crystal	space group	system	method	remark	result
CuGeSiP₃	Cm	-	r2SCAN	-	density of states within about 0.2 eV of the Fermi level 0.046 states/eV per atom
VC	Cmcm	keeping the VB lattice	r2SCAN	-	density of states within about 0.2 eV of the Fermi level 0.714 states/eV per atom; mean Fermi velocity 3.977 10⁵ m/s
Cs2SrPbBi2	P-4m2	-	LAK	-	density of states within about 0.2 eV of the Fermi level 0.219 states/eV per atom
SrPtAl	P6̄2m	keeping the CaPtAl lattice	BLYP	-	density of states within about 0.2 eV of the Fermi level 0.496 states/eV per atom
LaPtSn	P6̄m2	-1.2% biaxial strain parallel to (112̄0)	HSEsol	-	density of states within about 0.2 eV of the Fermi level 0.311 states/eV per atom; mean Fermi velocity 6.230 10⁵ m/s; energy relative to the unstrained cell 1.662 meV/atom; mean in-plane stress, positive in tension -1.020 GPa
MgY₂N	P6₃/mmc	-	TASK	-	density of states within about 0.2 eV of the Fermi level 0.926 states/eV per atom
CuGePTe	R3m	-	HSEsol	-	density of states within about 0.2 eV of the Fermi level 0.203 states/eV per atom; mean Fermi velocity 4.511 10⁵ m/s
Mg₂Sc₆O	Fm3̄m	-1.2% biaxial strain parallel to (001)	LDA	-	density of states within about 0.2 eV of the Fermi level 1.157 states/eV per atom
Ti6ZnGa	Pm-3	+3% biaxial strain in the (001) plane	r2SCAN	-	density of states within about 0.2 eV of the Fermi level 0.890 states/eV per atom; energy relative to the unstrained cell 21.17 meV/atom; mean in-plane stress, positive in tension 7.044 GPa
Sn3Se4Te2	P3m1	at 2 GPa	LDA	doubtful: it relaxed to a cell whose proportions differ from the given one's by over 8%	density of states within about 0.2 eV of the Fermi level 0.427 states/eV per atom
Zr₆PtCu	Pm3̄	-	HSE06	-	density of states within about 0.2 eV of the Fermi level 0.691 states/eV per atom
ZrCuAl	Imma	-	PBEsol	doubtful: two programs disagree under PBEsol	density of states within about 0.2 eV of the Fermi level 0.946 states/eV per atom; largest spin moment on one atom 0.384 μB